Simulation summary

Crystal & Symmetry & System & Theory & Remark & Result & lab value \\
\hline
Hf2Ti2MoIr3 & I-4m2, No. 119 & +1% biaxial strain in the (001) plane & r2SCAN meta-GGA & - & calculated band gap 0.00 eV & - \\
InAlSb2 & I-42d & temperature: 300 & Boltzmann equation in r2SCAN+rVV10 & - & lattice thermal conductivity (κ_xx + κ_yy + κ_zz)/3 at 300 K (r2SCAN, BTE) 14.92 W m⁻¹ K⁻¹; lattice thermal conductivity along the least conductive direction at 300 K (BTE, r2SCAN) 13.74 W m⁻¹ K⁻¹; ratio of κ_L in the most conductive direction to that in the least conductive at 300 K (Boltzmann transport, r²SCAN) 1.13; mean phonon Γ/ω at 300 K (r2SCAN BTE) 0.60 %; off-diagonal share of the lattice thermal conductivity at 300 K from r2SCAN Boltzmann transport 0.65 % & - \\
aluminum telluride & I4_1md, No. 109 & - & WC & - & calculated band gap 1.68 eV & Al2Te3 (phase not stated): band gap 2.4 eV \\
Sr2ScIn3O8 & R-3m, No. 166 & on the lattice of Sr2In3GaO8 & DD-r2SCANH & - & calculated smallest valence-to-conduction band gap at the same k-point 4.883 eV & - \\
Al2TeSe2 & I4_1md, No. 109 & Si dopant on an Al site, in the growth that favours it most & r2SCAN+rVV10 with HSE06 band edges & further charges may be stable & E_form (E_F at midgap) 1.15 eV & - \\
Y2ZnC & P63/mmc & - & r2SCAN meta-GGA & - & Re(ε) at 633 nm 3.3; dielectric loss factor ε″ at 633 nm wavelength 13 & - \\
C20H14Br2 & P21/c & - & r2SCAN+rVV10 & - & V/N 10.1 A^3/atom & - \\
In6SbO12 & R-3 & - & r2SCAN meta-GGA & - & Drude plasma energy ħΩ_p 0.54 eV; Fermi velocity v_F (rms) 0.63 ×10⁵ m/s; ρ_0λ product 118 ×10⁻¹⁶ Ω m²; smallest principal plasma frequency 0.51 eV; largest intraband plasma frequency 0.60 eV; ρλ product along the best axis 101 ×10⁻¹⁶ Ω m² & - \\
orthorhombic Nb3B4 (001) on a fcc Ag (100) substrate & - & - & r2SCAN+rVV10 & - & ideal work of separation (W_sep) 2.59 J/m²; shortest nearest-neighbour distance across the interface 2.73 angstrom; Φ(film) − Φ(substrate) -0.31 eV & - \\
Zr2TiAl3 & P6_3/mmc, No. 194 & (10-10) surface plane, 9.3 Å film & BEEF-vdW & - & E_vac − E_F 4.03 eV & - \\
rock-salt KF (100) on a cubic NaF (100) substrate & - & - & r2SCAN+rVV10 & - & ideal work of separation (W_sep) 0.238 J/m²; shortest nearest-neighbour distance across the interface 2.36 angstrom; dipole-induced potential shift at the interface -0.603 eV & - \\
HfTa3Fe5Sb4 & R3m, No. 160 & - & r2SCAN meta-GGA & - & V/N 16.7 A^3/atom & - \\
ordered Ga0.4Al0.6As & Cm, No. 8 & - & optB88-vdW & - & calculated band gap 1.28 eV & - \\
Y5Pb3 & P6_3/mcm, No. 193 & - & r2SCAN meta-GGA & - & relative change in cell parameter a (%) for a relative volume change of 1% 0.27; percentage change in lattice constant c for a volume change of 1% 0.45 & - \\
alpha-zinc metaphosphate & - & Zn monovacancy & r2SCAN with HSE06 band edges & - & no. of unpaired electrons for defect charge -1 1; no. of unpaired electrons for defect charge -2 0.00 & - \\
MgZnSi2P4 & I-4 & - & r2SCAN + spin-orbit coupling & - & relaxation-time-normalized electrical conductivity of the undoped crystal at 900 K 0.00031 ×10¹⁸ per Ω m s & - \\
ordered ZnSe0.25S0.75 & P-43m, No. 215 & - & r2SCAN meta-GGA & signs depend on the cell's orientation & electronic contribution to the electro-optic coefficient r41 1.52 pm/V & - \\
Cs2KAu3As2 & R-3m, No. 166 & - & r2SCAN+rVV10 & - & energy above the convex hull 61 meV/atom; E_coh 3.03 eV atom⁻¹; ρ_calc 6.88 g cm⁻³; formation energy with SOC -0.514 eV atom⁻¹ & - \\
Ba3Mn2HfO9 & P6_3/mmc, No. 194 & at 300 K & r2SCAN+U & - & median free path ℓ of the phonons that carry heat 75 nm; median velocity of the phonons responsible for heat conduction 3.1 km/s; median lifetime of heat-carrying phonons 16 ps & - \\
Sr2Pd4GaAs3 & P-4m2 & - & r2SCAN meta-GGA & - & Sr 4d partial density of states at the Fermi level per eV per Sr atom 0.44; Pd 4d partial density of states at the Fermi level per eV per Pd atom 0.44; Ga 4s partial density of states at the Fermi level per eV per Ga atom 0.12; Ga 4p partial density of states at the Fermi level per eV per Ga atom 0.49; As 4s partial density of states at the Fermi level per eV per As atom 0.056; As 4p partial density of states at the Fermi level per eV per As atom 0.63 & - \\
BaSr2CaCu & P4/mmm, No. 123 & - & r2SCAN meta-GGA & - & V/N 45.0 A^3/atom & - \\
CaCo2SiP & I4mm, No. 107 & neutral Co on the Si site, 25-atom cell, from the pure elements & SevenNet-l3i5 (machine-learned potential) & - & E_f 1.75 eV & - \\
Zr2N2S & P6_3/mmc, No. 194 & - & r2SCAN meta-GGA & - & ion-clamped dielectric constant 8.59; ionic dielectric constant ε_ion 13.1; refraction index 2.93; n_max − n_min 0.013; R (below E_g) 0.241; electronic polarisability 12.5 Å³ per formula unit & - \\
half-Heusler TaPtGa & - & - & DFT (PBEsol) & - & G_VRH 75.57 GPa; VRH Young's modulus 200.6 GPa; elastic tensor component C11 261.0 GPa; elastic tensor component C12 159.7 GPa; elastic tensor component C44 98.84 GPa & - \\